{"compound": "CoRh5V6O24", "space_group": "P1", "method": "r²SCAN+U", "largest local moment [μB]": 2.50, "Js [T]": 0.07, "absolute spin polarisation at the Fermi level [%]": 80, "lowest energy among non-FM spin configurations, referenced to FM [meV per magnetic atom]": 7}
{"compound": "PrPdCd", "space_group": "P-62m", "method": "r2SCAN", "absorptive part of the interband relative permittivity at 0.5 eV": 97, "absorptive part of the interband relative permittivity at 0.75 eV": 55, "absorptive part of the interband relative permittivity at 1 eV": 35, "absorptive part of the interband relative permittivity at 1.25 eV": 19, "absorptive part of the interband relative permittivity at 1.5 eV": 17, "absorptive part of the interband relative permittivity at 2 eV": 16}
{"compound": "RbLi2H3", "space_group": "I4/mmm", "method": "r2SCAN", "density of states effective mass for electrons [m0]": 1.6, "conduction band effective density of states Nc at 300 K [per cm³]": 5.2e+19, "energy difference between the first and second conduction bands [eV]": 1.69, "mh* [m0]": 0.55, "valence-band density-of-states effective mass [m0]": 0.80, "effective density of states in the valence band at 300 K [per cm³]": 1.8e+19}
{"compound": "SrPt3Al9", "space_group": "R32", "method": "r2SCAN", "DOS at the Fermi level (SOC included) [per eV per atom]": 0.21}